formula & space group & system & theory & result \\
\hline
cubic TiCoIrZn & F$\bar{4}$3m, #216 & - & r2SCAN meta-GGA & calculated band gap with spin-orbit coupling 0.00 eV \\
orthorhombic Ca$_{8}$Cu$_{3}$In$_{4}$N$_{5}$ & Immm, #71 & - & HSE06 hybrid DFT & calculated band gap with spin-orbit coupling 0.00 eV \\
orthorhombic Ba$_{5}$Sr$_{3}$Pt$_{2}$ & Ibam, #72 & - & r2SCAN meta-GGA & calculated band gap with spin-orbit coupling 0.00 eV \\
ZnSn$_{0.75}$Ge$_{0.25}$As$_{2}$ & I$\bar{4}$2d, #122 & chemically disordered alloy & HSE06 hybrid DFT & calculated band gap with spin-orbit coupling 0.72 eV; calculated gap bowing 0.21 eV \\
orthorhombic Mg$_{5}$Pd$_{2}$Sn$_{2}$ & Cmce, #64 & - & r2SCAN meta-GGA & calculated band gap with spin-orbit coupling 0.00 eV \\